Calculated properties

| compound | symmetry | system | theory | CO adsorption energy (RPA) [eV] |
|---|---|---|---|---|
| L12 TiPt3 | Pm-3m | (111) surface, sites: 2 | RPA, on RPBE's structures | -1.15 |